Simulation summary

Calculations on SrPdTe [Fdd2, no. 43] with DFT (PBEsol) yield a cell volume (Z = 8) of 631.4 Å³ and a volume per atom of 26.31 Å³.

With rev-vdW-DF2, we obtain for NaSb3F10 [P63] a volume of the unit cell (Z = 2) of 447.2 Å³.

Calculations on Sn₂CdSeTe₂ [P3m1, no. 156] with DFT (PBE) yield a cell volume of 180.4 Å³ and a number of atoms in the cell of 6.

With HSE06 hybrid DFT, we obtain for Sr₃AlO [Pm3̄m, no. 221] a unit-cell volume of 138.5 Å³ and a number of formula units Z of 1.

Calculations on Ni₂PdSi₂ [P4/mbm, no. 127] with DFT-LDA yield a unit cell volume of 116.1 Å³ and a number of formula units Z of 2.

Calculations on Nb5Tl2Te2 [P4/nmm] with DFT (PBEsol) yield a unit cell volume of 398.0 Å³, a number of atoms in the cell of 18 and a volume per atom of 22.11 Å³.

With r2SCAN meta-GGA, we obtain for Y₁₅CoO₁₆(O₂)₈ [Cm, no. 8] a unit cell volume of 1215 Å³, a number of formula units Z of 2 and a volume per atom of 12.66 Å³.

With r2SCAN meta-GGA, we obtain for BaCrTeO₆ [C2, no. 5] a unit cell volume (Z = 2) of 265.7 Å³.

With r2SCAN meta-GGA, we obtain for HfNbH3 [R3m] a cell volume V (hexagonal axes, Z = 3) of 144.5 Å³.

Calculations on MgVN₂ [R3̄m, no. 166] with r2SCAN meta-GGA yield a volume of the unit cell (hexagonal axes) of 110.5 Å³ and a number of formula units Z of 3.

Calculations on HgTl [Pm3̄m, no. 221] with r²SCAN+SOC yield a conventional cell volume of 54.93 Å³ and a number of formula units Z of 1.

Calculations on TiSiO₄ [F222, no. 22] with DFT (PBEsol) yield a volume of the conventional unit cell (48 atoms) of 800.0 Å³ and a volume per atom of 16.67 Å³.